Simulation summary

We ran r²SCAN+U on Lu2Mn2O7 [Fd-3m] and found that its spin splitting between the valence band edges is 0.02 eV and its energy of the other spin channel's band edge above the conduction band minimum is 1.22 eV.

When BaBi2CoO2(PO4)2 [P21/c] is calculated with r²SCAN+U, the spin splitting between the valence band edges is 0.27 eV and the energy of the other spin channel's band edge above the conduction band minimum is 0.01 eV.

When CsLi2UBr6 [C2/c] is calculated with r²SCAN+U, the spin splitting between the valence band edges is 2.31 eV and the energy of the other spin channel's band edge above the conduction band minimum is 0.24 eV.

We ran r²SCAN+U on K6Na2MnW6O24·12H2O [R-3m] and found that its spin splitting between the valence band edges is 0.08 eV and its energy of the other spin channel's band edge above the conduction band minimum is 0.74 eV.

We ran r²SCAN+U+rVV10 on CsCaMnCl6 [C2] and found that its spin splitting between the valence band edges is 0.61 eV and its energy of the other spin channel's band edge above the conduction band minimum is 2.59 eV.

We ran r²SCAN+U on Cs2UBr6 (cesium hexabromouranate(IV)) [Fm-3m] and found that its spin splitting between the valence band edges is 0.91 eV and its energy of the other spin channel's band edge above the conduction band minimum is 1.00 eV.

When C20H32CoN6O12 [P-1] is calculated with r²SCAN+rVV10, the spin splitting between the valence band edges is 0.11 eV and the energy of the other spin channel's band edge above the conduction band minimum is 0.01 eV.

When Tl2Fe2Br7 [Cm] is calculated with r²SCAN+U+rVV10, the spin splitting between the valence band edges is 0.03 eV and the energy of the other spin channel's band edge above the conduction band minimum is 1.36 eV.

When LiSrCuF6 [P312] is calculated with r2SCAN, the spin splitting between the valence band edges is 0.44 eV and the energy of the other spin channel's band edge above the conduction band minimum is 5.38 eV.

When PbHgNpCl6 [P-31c] is calculated with r²SCAN+rVV10, the spin splitting between the valence band edges is 0.05 eV and the energy of the other spin channel's band edge above the conduction band minimum is 0.54 eV.

When CaMnGe2O7 [C2] is calculated with r²SCAN+U, the spin splitting between the valence band edges is 0.04 eV and the energy of the other spin channel's band edge above the conduction band minimum is 1.52 eV.

When K2AgPuCl6 [P21/c] is calculated with r²SCAN+U, the spin splitting between the valence band edges is 0.62 eV and the energy of the other spin channel's band edge above the conduction band minimum is 1.64 eV.

We ran r²SCAN+U+rVV10 on NaNiAl3Cl12 [P21/c] and found that its spin splitting between the valence band edges is 0.16 eV and its energy of the other spin channel's band edge above the conduction band minimum is 2.48 eV.

We ran r2SCAN on BaCuCrS3 [Cmcm] and found that its spin splitting between the valence band edges is 0.04 eV and its energy of the other spin channel's band edge above the conduction band minimum is 0.81 eV.

When Ba2CaCr2F14 [P2/c] is calculated with r²SCAN+U, the spin splitting between the valence band edges is 0.29 eV and the energy of the other spin channel's band edge above the conduction band minimum is 1.48 eV.

When C12H12Br4CuN2 [P-1] is calculated with r²SCAN+rVV10, the spin splitting between the valence band edges is 0.64 eV and the energy of the other spin channel's band edge above the conduction band minimum is 1.39 eV.